Simulation summary

When YIn7 in Fm-3m is calculated with DFT-r2SCAN, the shear modulus is 14 GPa and the Young's modulus is 38 GPa.
We ran r2SCAN+U on AsCuNi2O6 in P1 and found that its net magnetic moment is 0.00 μB/atom.
We ran HSE06+SOC on electrons as charge carriers in SeSi in Cmc21 and found that its highest power factor over relaxation time (with a coefficient of at least 100 microvolt per K, 900 K) is 31 ×10¹⁰ W/(m K² s).
We ran DFT-r2SCAN on Al2Rh2Sn in P-3m1 (same cell size and shape as Rh2In2Sn) and found that its bulk modulus is 77 GPa.